First-principles data

In4Ga3BP8 (P2) was studied in r²SCAN, where its unit-cell parameter a equals 5.541 Å, its b-axis length equals 11.18 Å and its unit-cell parameter c equals 5.566 Å.
Ca at the Zr position neighboring Ta at the Zr position in baddeleyite (ZrO₂) was studied in HSE, where its complex binding energy (EF = Ev + Eg/2, energy cost of separating the pair) equals 0.51 eV and its complex binding energy (n-type limit, EF = Ec, energy cost of separating the pair) equals 0.13 eV.
Within r2SCAN+U+rVV10, WBrCl₃ (P1̄) is found to have an electron effective mass mn* (density of states) of 6.9 m0, an electron effective density of states (Nc) at 300 K of 4.6e+20 cm^-3, an energy separation to the next conduction band of the same spin of 0.09 eV, an effective mass of a hole (m*h) of 7.9 m0, a hole density-of-states effective mass of 9.0 m0 and an effective DOS Nv (T = 300 K) of 6.8e+20 cm^-3.
Within r2SCAN with HSE06 band edges, Li at the Cd position in AgCuCdSiSe₄ (I4̄) is found to have a transition level ε(0/−1) measured from the VBM of 0.07 eV and a transition level ε(0/−1) measured down from the CBM of 1.30 eV.
Within r²SCAN, the (100) facet of Ba₃Al₁₀TiO₂₀ (C2/m) is found to have a surface formation energy of 1.30 J/m^2.
Within r²SCAN, Nb₃Se₄ (P6₃/m) is found to have a K0 of 77 GPa.
Within r²SCAN, Ca3Pt7Si2 (R-3m) is found to have an elastic constant C11 of 235 GPa, an elastic constant C12 of 85.1 GPa, an elastic constant C13 of 98.2 GPa, an elastic constant C33 of 261 GPa, an elastic constant C44 of 48.9 GPa and an elastic constant C14 of 14.9 GPa.
Within GGA-PBEsol, PbPd₆Bi (P4/mmm) is found to have an atomic volume of 16.6 Å3/atom.
HfIrPdIn (F4̄3m) was studied in r²SCAN, where its optical absorption per unit volume of a small spherical particle in water between 400 and 700 nm equals 15 μm²/μm³ and its optical absorption per unit volume of a small spherical particle in water between 700 and 1350 nm equals 9.3 μm²/μm³.
C₁₃H₉N₃O₆S₂ (P1̄) was studied in r2SCAN with spin–orbit coupling, where its valence-band spin splitting equals 0.00 meV, its valence-band spin-splitting strength αv equals 0.00 eV Å, its conduction-band spin splitting equals 0.00 meV and its spin-splitting coefficient α for conduction electrons equals 0.00 eV Å.
FeNi2 (I4/mmm) was studied in r²SCAN, where its atomic volume equals 10.9 Å3/atom.
Y2AlF9 (P-3m1) was studied in r2SCAN shifted to the HSE06 gap, where its absorption threshold for vertical transitions at α = 1 μm⁻¹ equals 10.02 eV, its calculated optical absorption onset relative to Eg equals 0.65 eV, its absorption threshold for vertical transitions at α = 10 μm⁻¹ equals 10.40 eV, its direct-transition absorption coefficient α(589 nm) equals 0.00 per μm and its ideal PCE at 0.5 μm absorber thickness (direct transitions only) equals 0.0 %.
K₂NaAs₂ (C2/c) was studied in HSE, where its largest unsigned sphere-projected magnetic moment among arsenic sites equals 0.17 μB.
Within r²SCAN, Y₃Se₂S (Immm) is found to have a shear modulus of elasticity of 41.2 GPa, a Young's modulus E of 107 GPa, a transverse contraction ratio of 0.29, a density of 5.50 g/cm³, a K of 86.7 GPa and an AU of 2.5.
C₁₆H₁₆ClMnN₂O₃ (P2₁) was studied in r2SCAN+rVV10, where its manganese electric field gradient (Vzz) equals 2.11 ×10²¹ V/m², its Mn quadrupolar asymmetry parameter ηQ equals 0.63, its magnitude of CQ(Mn) equals 16.9 MHz, its Mn NQR frequency ν_NQR (highest line) equals 4.74 MHz, its chlorine electric field gradient (Vzz) equals 5.97 ×10²¹ V/m² and its Cl quadrupolar asymmetry parameter ηQ equals 0.18.
Within HSE, C on Si's site next to Cl on C's site in 4H-SiC (P63mc) (remark: C_Si–Cl_C can rearrange into a lower defect) is found to have a transition level ε(+3/+2) measured from the VBM of 0.92 eV, a transition level ε(+3/+2) measured down from the CBM of 2.22 eV, a transition level ε(+2/+1) measured from the VBM of 2.00 eV, a transition level ε(+2/+1) measured down from the CBM of 1.14 eV, a transition level ε(+1/0) measured from the VBM of 2.63 eV and a transition level ε(+1/0) measured down from the CBM of 0.51 eV.
Na₂LiCeCl₆ (P2₁/c) was studied in r2SCAN+U, where its net magnetization equals 0.10 μB/atom.
HfTi₃C₃Si (R3m) was studied in r²SCAN, where its DOS within ~0.2 eV of EF equals 0.269 states/eV per atom.
Ba2AgAu3Sb4 (P-4m2) was studied in r2SCAN+rVV10, where its free-carrier plasma frequency equals 3.93 eV, its RMS Fermi velocity equals 6.58 ×10⁵ m/s, its ρλ equals 23.1 ×10⁻¹⁶ Ω m², its minimum plasma frequency equals 1.98 eV, its maximum plasma frequency equals 4.60 eV and its figure of merit ρλ along the optimal transport axis equals 17.2 ×10⁻¹⁶ Ω m².
Within r2SCAN+U shifted to the HSE06 gap, CoFeGe₂O₆ (C2/c) is found to have a long-wavelength refractive index of 1.94, an electronic dielectric constant of 3.75, a refractive index at 589 nm of 1.99, a double refraction at long wavelengths of 0.054, a birefringence (λ = 589 nm) of 0.066 and an absorption threshold for vertical transitions at α = 1 μm⁻¹ of 2.70 eV.
Within r²SCAN, Ra₂MgNpO₆ (Fm3̄m) is found to have a CBM effective mass of 29.00 m0.
Within r2SCAN+rVV10 shifted to the HSE06 gap, ZrTiS₄ (P2/m) is found to have a long-wavelength refractive index of 3.24, an electronic dielectric constant of 10.5, a refractive index at 589 nm of 4.07, a double refraction at long wavelengths of 0.570, a birefringence (λ = 589 nm) of 0.637 and an absorption threshold for vertical transitions at α = 1 μm⁻¹ of 1.39 eV.
LaSb3S6 (P21/m) was studied in HSE, where its calculated band gap equals 1.56 eV.
Sr₂Rh₂GeSi (P4mm) (-1% biaxial strain in the (001) plane) was studied in HSE, where its calculated band gap equals 0.00 eV.